Simulation summary

DFT-HSE06 predicts that Ga<sub>8</sub>Te<sub>12</sub>Se<sub>3</sub> (space group C2/c) has a computed smallest direct gap of 1.19 eV and a computed band gap with SOC of 1.10 eV.

HSE06 + SOC predicts that electrons in La2ZnSnS5 (space group Cmc21) has a maximum S²σ/τ at room temperature of 4.5 ×10¹⁰ W/(m K² s), a maximum S²σ/τ at 600 K of 12 ×10¹⁰ W/(m K² s) and a maximum S²σ/τ at 900 K of 18 ×10¹⁰ W/(m K² s).

DFT-r2SCAN gives ordered Mg<sub>0.75</sub>Zn<sub>0.25</sub>Zr<sub>3</sub> (space group P4/mmm) a plasma frequency ω<sub>p</sub> of 2.36 eV, a root-mean-square Fermi velocity of 2.33 ×10⁵ m/s, an electrical resistivity times electron MFP of 23.0 ×10⁻¹⁶ Ω m², a minimum plasma frequency of 2.36 eV, a Drude plasma energy (maximum over directions) of 2.37 eV and a ρλ along the most favorable axis of 22.0 ×10⁻¹⁶ Ω m².

DFT-r2SCAN predicts that MgPt<sub>3</sub>O<sub>6</sub> (space group Cmmm) has a mean Mg Bader volume of 5.1 Å³, a mean Pt Bader volume of 14.3 Å³ and a mean O Bader volume of 10.6 Å³.

DFT-r2SCAN gives La<sub>2</sub>Rh<sub>3</sub>PdSn<sub>2</sub> (space group P3m1) a density of states at the Fermi level of 0.52 per eV per atom.

DFT-HSE06 predicts that Ga2S2Se (space group Cc) (-3% biaxial strain in the (001) plane, other dimensions held) has a lowest Γ-point phonon frequency excluding acoustic modes (imaginary reported as negative) of 64.41 cm-1.

r2SCAN shifted to the HSE06 gap predicts that AgBiOTe (space group P4/nmm) has a n<sub>∞</sub> of 3.62, a high-frequency dielectric constant of 13.1, a real part of the complex refractive index at 589 nm of 4.31, a birefringence in the long-wavelength limit of 0.149, a double refraction for 589 nm light of 0.913 and a direct absorption onset at α = 1 μm⁻¹ of 1.13 eV.

DFT-r2SCAN gives Ba<sub>6</sub>RhPtAu (space group P-31c) a mean net atomic charge of Ba from Bader analysis of 0.90 e, a mean net atomic charge of Rh from Bader analysis of -1.90 e, a mean net atomic charge of Pt from Bader analysis of -1.78 e and a mean net atomic charge of Au from Bader analysis of -1.56 e.

DFT-r2SCAN predicts that zincblende silicon carbide (remark: One structure of this formula that might lie lower, SiC (space group R3m, with 98 atoms in its primitive cell), went uncalculated, so the energy above the hull may be too low) has a distance to the convex hull of 0.0 meV/atom.

vdW-DF3-opt1 predicts that Ta<sub>3</sub>Co<sub>2</sub>Ga<sub>3</sub> (space group P-62m) has a density of states within about 0.2 eV of the Fermi energy of 0.857 states/eV per atom.

PBEsol+DMFT gives Sr3ZrTiRuO9 (space group Amm2) a largest lasting magnetic moment of any d shell in the paramagnetic regime of 1.490 Bohr magnetons, a maximum short-time (τ = 0) d-shell moment of 1.956 Bohr magnetons and a quasiparticle mass enhancement factor m*/m<sub>b</sub> of 3.735.

BEEF-vdW predicts that Pt<sub>7</sub>Ni (space group Fm-3m) ((111)-layered antiferromagnetic order) has a density of states within about 0.4 eV of the Fermi energy of 1.480 states/eV per atom and a maximum atom-resolved spin moment of 0.766 Bohr magnetons.

DFT-r2SCAN predicts that ordered Sr<sub>0.8</sub>Ca<sub>0.2</sub>H<sub>2</sub> (space group R-3m) has a mean net atomic charge of Sr from Bader analysis of 1.52 e, a mean net atomic charge of Ca from Bader analysis of 1.54 e and a mean net atomic charge of H from Bader analysis of -0.76 e.

PET-OMat-S (machine-learned potential) predicts that ordered In<sub>1.5</sub>Ga<sub>0.5</sub>NAs (space group Cmm2) has a lowest Γ-point phonon frequency excluding acoustic modes (imaginary reported as negative) of 63.85 cm-1.

r2SCAN+rVV10 gives amorphous Al<sub>0.71</sub>P<sub>0.29</sub>O<sub>1.79</sub> (remark: a learned potential made the glass; this method failed its lab check; its conductivities tend to be low) an Allen–Feldman thermal conductivity κ<sub>AF</sub> at T = 100 K of 0.465 W m-1 K-1, an Allen–Feldman thermal conductivity κ<sub>AF</sub> at T = 150 K of 0.692 W m-1 K-1, an Allen–Feldman thermal conductivity κ<sub>AF</sub> at T = 200 K of 0.862 W m-1 K-1, an Allen–Feldman thermal conductivity κ<sub>AF</sub> at T = 250 K of 0.988 W m-1 K-1, an Allen–Feldman thermal conductivity κ<sub>AF</sub> at T = 400 K of 1.20 W m-1 K-1 and an Allen–Feldman thermal conductivity κ<sub>AF</sub> at T = 500 K of 1.27 W m-1 K-1.

r2SCAN with HSE06 band edges predicts that an As monovacancy in SrAs<sub>2</sub>O<sub>6</sub> (space group P-31m) (growth conditions most conducive to defect formation) has an E<sub>form</sub> at the VBM (q = -4) of 22.92 eV and an E<sub>form</sub> at the VBM (q = -5) of 28.35 eV.